| formula | symmetry | method | HSE06 electronic dielectric constant |
|---|---|---|---|
| C3Si | F-43m | HSE06, on the structure from r2SCAN | 4.03 |
| Ti(SeO3)2 | P21/c | HSE06, on the structure from r2SCAN | 4.01 |